PBE run on LaZrOs4 (space group P6_3mc, #186) finished: density = 15.05 g cm⁻³, signed distance to the hull of all other phases (positive above) = 124 meV atom⁻¹, cohesive energy per atom = 7.45 eV/atom, DOS(E_F) = 1.00 per eV per atom
r2SCAN run on TlCuMn2Se3 (space group Cmme, #67) finished: density = 6.22 g cm⁻³, signed distance to the hull of all other phases (positive above) = 76 meV atom⁻¹, cohesive energy per atom = 3.48 eV/atom
r2SCAN run on cubic antiperovskite K3OBr finished: density = 2.53 g cm⁻³, signed distance to the hull of all other phases (positive above) = 1 meV atom⁻¹, cohesive energy per atom = 2.85 eV/atom
r2SCAN run on ThMnGe3 (space group I4mm, #107) finished: density = 8.69 g cm⁻³, signed distance to the hull of all other phases (positive above) = 112 meV atom⁻¹, cohesive energy per atom = 4.55 eV/atom, DOS(E_F) = 0.46 per eV per atom